Calculated properties

AlIn4Mg2Ba (R-3m) by DFT-r2SCAN -> formation energy from the elements -0.22 eV/atom
tenorite (copper monoxide) by LAK -> formation energy from the elements -0.93 eV/atom [measured: formation enthalpy = -37.1 kcal/mol (298 K)]